{"compound": "LaO2", "space_group": "C2/m", "method": "MS1", "unit cell volume [Å³]": 186.4, "number of atoms in the cell": 12, "volume per atom [Å³]": 15.53}
{"compound": "CsRb2SbO3", "space_group": "P2_13", "method": "r²SCAN", "unit cell volume (28 atoms) [Å³]": 686.3, "volume per atom [Å³]": 24.51}
{"compound": "LaIr2B2", "space_group": "Fddd", "method": "HSE", "unit cell volume (40 atoms) [Å³]": 606.1}
{"compound": "Pd5P2", "space_group": "C2/c", "method": "r²SCAN", "unit cell volume [Å³]": 416.9, "number of atoms in the cell": 28}
{"compound": "Hg2Zn2S3Se", "space_group": "Cm", "method": "r²SCAN", "unit cell volume (16 atoms) [Å³]": 374.8}
{"compound": "Rb2TeBr5Cl", "space_group": "I4", "method": "r²SCAN", "unit cell volume [Å³]": 630.3, "number of formula units Z": 2}
{"compound": "PbSi4Ge4C", "space_group": "P1", "method": "GGA-PBEsol", "unit cell volume (10 atoms) [Å³]": 201.7}
{"compound": "CuPt-ordered GaAlAs2", "method": "GGA-PBE", "unit cell volume (hexagonal axes) [Å³]": 283.8, "number of formula units Z": 3}
{"compound": "Ca4Pt", "space_group": "P2/m", "method": "GGA-PBEsol", "unit cell volume [Å³]": 176.5, "number of formula units Z": 1, "volume per atom [Å³]": 35.29}
{"compound": "Fe3AlTe2", "space_group": "P63/mmc", "method": "r²SCAN", "unit cell volume (12 atoms) [Å³]": 247.9}
{"compound": "RbLi2OsCl8", "space_group": "P-1", "method": "r2SCAN+rVV10", "unit cell volume [Å³]": 292.9, "number of formula units Z": 1}
{"compound": "AlAsS4", "space_group": "Cmmm", "method": "GGA-PBE", "unit cell volume (Z = 2) [Å³]": 238.5}